Calculated properties

C9H12N2O5 in C2
functional: r2SCAN+rVV10
distance to the convex hull: 212 meV atom⁻¹
cohesive energy: 4.75 eV atom⁻¹
crystal density: 1.59 g/cm3

Sr2CeTaO6 in P21/c
functional: r2SCAN+U
distance to the convex hull: 0.0 meV atom⁻¹
crystal density: 6.61 g/cm3

TlBeMnS3 in Cmcm
functional: r2SCAN
distance to the convex hull: 28 meV atom⁻¹
cohesive energy: 3.87 eV atom⁻¹
crystal density: 4.93 g/cm3
E_form (SOC): -0.844 eV atom⁻¹

UHBrCl in R3m
functional: r2SCAN+rVV10
distance to the convex hull: 10 meV atom⁻¹
cohesive energy: 4.32 eV atom⁻¹
crystal density: 6.48 g/cm3
E_form (SOC): -1.503 eV atom⁻¹

CsGa(SO4)2 in P-3
functional: r2SCAN
distance to the convex hull: 0.0 meV atom⁻¹
cohesive energy: 4.46 eV atom⁻¹
crystal density: 3.67 g/cm3

SnSiTe3 in C2/m
functional: r2SCAN+rVV10
distance to the convex hull: 92 meV atom⁻¹
cohesive energy: 3.26 eV atom⁻¹
crystal density: 5.20 g/cm3
E_form (SOC): -0.091 eV atom⁻¹

Mn3O2(BO3) in P2/m
functional: r2SCAN+U
distance to the convex hull: 1 meV atom⁻¹
crystal density: 4.57 g/cm3

SrAl2S4 (strontium aluminum sulfide) in Fddd
functional: r2SCAN
distance to the convex hull: 0.0 meV atom⁻¹
cohesive energy: 4.67 eV atom⁻¹
crystal density: 2.72 g/cm3

Rb2LuSi4O10F in P21/m
functional: r2SCAN
distance to the convex hull: 0.0 meV atom⁻¹
cohesive energy: 6.12 eV atom⁻¹
crystal density: 3.85 g/cm3

YMgScSe4 (yttrium magnesium scandium selenide) in Imma
functional: r2SCAN+rVV10
distance to the convex hull: 13 meV atom⁻¹
cohesive energy: 4.92 eV atom⁻¹
crystal density: 4.29 g/cm3

CsSmSe2 in R-3m
functional: r2SCAN+rVV10
remark: 4f levels left out
distance to the convex hull: 0.0 meV atom⁻¹
crystal density: 5.52 g/cm3

BiNpO4 (bismuth neptunium oxide) in P4/mmm
functional: r2SCAN
distance to the convex hull: 78 meV atom⁻¹
cohesive energy: 5.44 eV atom⁻¹
crystal density: 10.6 g/cm3
E_form (SOC): -2.361 eV atom⁻¹